At the the study of a defect (r2SCAN, against HSE06's band edges) level, a substitutional zinc impurity at the bismuth site in Bi2MoO6 (Aea2) shows a mid-gap defect formation energy in the most favourable chemical-potential limit of 1.45 eV.